{"compound": "hexagonal Sr2LaSi6", "space_group": "P6/mmm", "method": "r2SCAN", "absorption of a small sphere in water (400 to 700 nm) [μm²/μm³]": 24, "absorption of a small sphere in water (700 to 1350 nm) [μm²/μm³]": 5.1}
{"compound": "hexagonal HfZrPd4Ga2", "space_group": "P-6m2", "method": "r2SCAN", "absorption of a small sphere in water (400 to 700 nm) [μm²/μm³]": 11, "absorption of a small sphere in water (700 to 1350 nm) [μm²/μm³]": 9.4}
{"compound": "cubic YbPo", "space_group": "Fm-3m", "method": "r²SCAN+rVV10", "absorption of a small sphere in water (400 to 700 nm) [μm²/μm³]": 4.2, "absorption of a small sphere in water (700 to 1350 nm) [μm²/μm³]": 5.8}
{"compound": "orthorhombic Pt7Zn12", "space_group": "Pbam", "method": "r2SCAN", "absorption of a small sphere in water (400 to 700 nm) [μm²/μm³]": 20, "absorption of a small sphere in water (700 to 1350 nm) [μm²/μm³]": 6.7}
{"compound": "tetragonal Fe2CoSi", "space_group": "P4mm", "method": "r2SCAN", "absorption of a small sphere in water (400 to 700 nm) [μm²/μm³]": 11, "absorption of a small sphere in water (700 to 1350 nm) [μm²/μm³]": 3.7}
{"compound": "Zr2CrB6", "space_group": "P6/mmm", "method": "r2SCAN", "absorption of a small sphere in water (400 to 700 nm) [μm²/μm³]": 13, "absorption of a small sphere in water (700 to 1350 nm) [μm²/μm³]": 6.1}
{"compound": "hexagonal Ta4GaSiC2", "space_group": "P-6m2", "method": "r2SCAN", "absorption of a small sphere in water (400 to 700 nm) [μm²/μm³]": 14, "absorption of a small sphere in water (700 to 1350 nm) [μm²/μm³]": 4.5}
{"compound": "Sr2PdCuN", "space_group": "P4/mmm", "method": "r2SCAN", "absorption of a small sphere in water (400 to 700 nm) [μm²/μm³]": 18, "absorption of a small sphere in water (700 to 1350 nm) [μm²/μm³]": 4.5}
{"compound": "Sr3W2N6", "space_group": "I4/mmm", "method": "r2SCAN", "absorption of a small sphere in water (400 to 700 nm) [μm²/μm³]": 6.9, "absorption of a small sphere in water (700 to 1350 nm) [μm²/μm³]": 2.4}
{"compound": "tetragonal V4CoIr4", "space_group": "I4/mmm", "method": "r2SCAN", "absorption of a small sphere in water (400 to 700 nm) [μm²/μm³]": 6.4, "absorption of a small sphere in water (700 to 1350 nm) [μm²/μm³]": 2.6}
{"compound": "orthorhombic Ca3Ni2Si3", "space_group": "Cmcm", "method": "r2SCAN", "absorption of a small sphere in water (400 to 700 nm) [μm²/μm³]": 24, "absorption of a small sphere in water (700 to 1350 nm) [μm²/μm³]": 7.7}
{"compound": "monoclinic Zn3GaAl", "space_group": "C2/m", "method": "r2SCAN", "absorption of a small sphere in water (400 to 700 nm) [μm²/μm³]": 4.8, "absorption of a small sphere in water (700 to 1350 nm) [μm²/μm³]": 1.5}
{"compound": "tetragonal Y3Cu2Al", "space_group": "P4/mmm", "method": "r2SCAN", "absorption of a small sphere in water (400 to 700 nm) [μm²/μm³]": 19, "absorption of a small sphere in water (700 to 1350 nm) [μm²/μm³]": 7.3}
{"compound": "monoclinic Ca2Mg3Pt2In", "space_group": "Cm", "method": "r2SCAN", "absorption of a small sphere in water (400 to 700 nm) [μm²/μm³]": 27, "absorption of a small sphere in water (700 to 1350 nm) [μm²/μm³]": 5.2}
{"compound": "tetragonal RuIr2", "space_group": "I4/mmm", "method": "r2SCAN", "absorption of a small sphere in water (400 to 700 nm) [μm²/μm³]": 6.5, "absorption of a small sphere in water (700 to 1350 nm) [μm²/μm³]": 1.9}
{"compound": "orthorhombic PaCo5P2", "space_group": "Immm", "method": "r2SCAN", "absorption of a small sphere in water (400 to 700 nm) [μm²/μm³]": 12, "absorption of a small sphere in water (700 to 1350 nm) [μm²/μm³]": 3.1}
{"compound": "trigonal Ba3Sr2Au4Zn2", "space_group": "P-3m1", "method": "r²SCAN+rVV10", "absorption of a small sphere in water (400 to 700 nm) [μm²/μm³]": 47, "absorption of a small sphere in water (700 to 1350 nm) [μm²/μm³]": 5.4}
{"compound": "monoclinic TlOsOBr4", "space_group": "C2/m", "method": "r²SCAN+rVV10", "absorption of a small sphere in water (400 to 700 nm) [μm²/μm³]": 19, "absorption of a small sphere in water (700 to 1350 nm) [μm²/μm³]": 11}
{"compound": "hexagonal YPt2In", "space_group": "P6_3/mmc", "method": "r2SCAN", "absorption of a small sphere in water (400 to 700 nm) [μm²/μm³]": 22, "absorption of a small sphere in water (700 to 1350 nm) [μm²/μm³]": 5.8}
{"compound": "monoclinic LaMgInBi3", "space_group": "P2_1/m", "method": "r²SCAN+rVV10", "absorption of a small sphere in water (400 to 700 nm) [μm²/μm³]": 10, "absorption of a small sphere in water (700 to 1350 nm) [μm²/μm³]": 4.1}
{"compound": "ScZrCuGa", "space_group": "F-43m", "method": "r2SCAN", "absorption of a small sphere in water (400 to 700 nm) [μm²/μm³]": 17, "absorption of a small sphere in water (700 to 1350 nm) [μm²/μm³]": 5.5}
{"compound": "tetragonal Ni5InGa2", "space_group": "I4/mmm", "method": "r2SCAN", "absorption of a small sphere in water (400 to 700 nm) [μm²/μm³]": 24, "absorption of a small sphere in water (700 to 1350 nm) [μm²/μm³]": 5.5}
{"compound": "tetragonal Ca2Cu3AgP4", "space_group": "P-4m2", "method": "r2SCAN", "absorption of a small sphere in water (400 to 700 nm) [μm²/μm³]": 16, "absorption of a small sphere in water (700 to 1350 nm) [μm²/μm³]": 8.0}
{"compound": "tetragonal HfRuPdGa", "space_group": "I-4m2", "method": "r2SCAN", "absorption of a small sphere in water (400 to 700 nm) [μm²/μm³]": 13, "absorption of a small sphere in water (700 to 1350 nm) [μm²/μm³]": 4.4}
{"compound": "Zr2TiAuN", "space_group": "P4/mmm", "method": "r2SCAN", "absorption of a small sphere in water (400 to 700 nm) [μm²/μm³]": 16, "absorption of a small sphere in water (700 to 1350 nm) [μm²/μm³]": 4.5}
{"compound": "tetragonal Sc2ZrZn2", "space_group": "P4/mbm", "method": "r2SCAN", "absorption of a small sphere in water (400 to 700 nm) [μm²/μm³]": 23, "absorption of a small sphere in water (700 to 1350 nm) [μm²/μm³]": 5.4}
{"compound": "orthorhombic ScGaSi", "space_group": "Cmcm", "method": "r2SCAN", "absorption of a small sphere in water (400 to 700 nm) [μm²/μm³]": 14, "absorption of a small sphere in water (700 to 1350 nm) [μm²/μm³]": 4.9}
{"compound": "orthorhombic ZrCu2Ga3", "space_group": "Cmmm", "method": "r2SCAN", "absorption of a small sphere in water (400 to 700 nm) [μm²/μm³]": 12, "absorption of a small sphere in water (700 to 1350 nm) [μm²/μm³]": 6.1}
{"compound": "tetragonal La2Rh3IrSi4", "space_group": "P-4m2", "method": "r2SCAN", "absorption of a small sphere in water (400 to 700 nm) [μm²/μm³]": 17, "absorption of a small sphere in water (700 to 1350 nm) [μm²/μm³]": 7.0}
{"compound": "rhombohedral La2Al2Se", "space_group": "R-3m", "method": "r²SCAN+rVV10", "absorption of a small sphere in water (400 to 700 nm) [μm²/μm³]": 23, "absorption of a small sphere in water (700 to 1350 nm) [μm²/μm³]": 6.7}
{"compound": "Ni4In", "space_group": "I4/m", "method": "r2SCAN", "absorption of a small sphere in water (400 to 700 nm) [μm²/μm³]": 21, "absorption of a small sphere in water (700 to 1350 nm) [μm²/μm³]": 4.3}
{"compound": "La6As5F", "space_group": "C2/m", "method": "r²SCAN+rVV10", "absorption of a small sphere in water (400 to 700 nm) [μm²/μm³]": 9.8, "absorption of a small sphere in water (700 to 1350 nm) [μm²/μm³]": 12}